{"formula": "Y4N2SeS2", "sg": "C2/m, No. 12", "case": "absolute temperature 300 K", "xc": "r2SCAN meta-GGA", "median heat-carrier MFP [nm]": 47, "v_median of heat-carrying phonons [km/s]": 2.8, "median lifetime of the phonons responsible for heat conduction [ps]": 15}
{"formula": "Cs2Ni3S4", "sg": "P63/mmc", "xc": "r2SCAN+rVV10", "mean onsite force constant of the cesium atoms [N/m]": 35, "mean onsite force constant of the nickel atoms [N/m]": 189, "mean onsite force constant of the sulfur atoms [N/m]": 151}
{"formula": "C40 VSi2", "sg": "P6_422, No. 181", "xc": "DFT (PBE)", "enthalpy of formation [eV/atom]": -0.48, "experiment": "formation enthalpy -30 kcal/mol, or -0.434 eV/atom (298 K)"}
{"formula": "WSi2/Si(111) interface, with In segregated at the interface", "xc": "r2SCAN with HSE06 band edges", "remark": "this method failed its lab check", "electron barrier height [eV]": 0.57, "hole barrier height [eV]": 0.55}
{"formula": "MnPd3Zn2", "sg": "P4/mmm", "xc": "r2SCAN + SOC", "magnetocrystalline anisotropy K [MJ/m³]": -0.27, "magnetocrystalline anisotropy energy [meV per magnetic atom]": -0.14}
{"formula": "HfZr2Se3Te2S", "sg": "Cm, No. 8", "xc": "r2SCAN+D3(BJ)", "enthalpy of formation [eV/atom]": -1.43}
{"formula": "In4Se3 (010) surface", "sg": "Pnnm, No. 58", "xc": "r2SCAN meta-GGA", "surface ionization potential [eV]": 5.14}
{"formula": "hexagonal Mg(10-10)/cubic PbSe(100) stack", "xc": "r2SCAN+rVV10", "shortest interatomic distance across the interface [Å]": 2.80, "interfacial dipole [eV]": 0.0164}
{"formula": "Sr3Ge2N2", "sg": "P2_1/m, No. 11", "xc": "r2SCAN meta-GGA", "interband contribution to ε2 at 3 eV": 6.1, "interband contribution to ε2 at 5 eV": 5.3}
{"formula": "Ag2TiIn", "sg": "Fm-3m, No. 225", "xc": "r2SCAN meta-GGA", "magnetic moment per atom [μB/atom]": 0.00}
{"formula": "Na3Sr2EuSb2As", "sg": "Amm2", "xc": "r2SCAN+rVV10 shifted to the HSE06 gap", "n∞": 2.66, "high-frequency dielectric constant ε∞": 7.09, "refractive index at 589 nm": 2.94, "long-wavelength birefringence": 0.085, "optical birefringence at 589 nm": 0.296, "direct-transition absorption onset at α = 1 × 10⁴ cm⁻¹ [eV]": 1.46}
{"formula": "Ta4NbRu", "sg": "Cmmm", "xc": "r2SCAN meta-GGA", "calculated band gap Eg [eV]": 0.00}
{"formula": "tetragonal Nb4O5(100)/Th3P4-type Th3Sb4(110) stack", "xc": "r2SCAN+rVV10", "shortest interatomic distance across the interface [Å]": 2.20, "interfacial dipole [eV]": 0.04}
{"formula": "CdBeGe2N4", "sg": "I-4, No. 82", "xc": "r2SCAN meta-GGA", "mass density [g/cm3]": 6.03, "formation energy ΔEcp relative to the most competing phases [meV atom⁻¹]": 133, "E_coh per atom [eV/atom]": 4.27}
{"formula": "IrInGa2", "sg": "Cmcm", "xc": "r2SCAN meta-GGA", "wavelength of the dip in reflectivity [nm]": 510, "reflectance at the dip minimum [%]": 45}
{"formula": "CsCr3V2Se8", "sg": "C2/m, No. 12", "xc": "r2SCAN meta-GGA", "electron effective mass [m_0]": 1.80}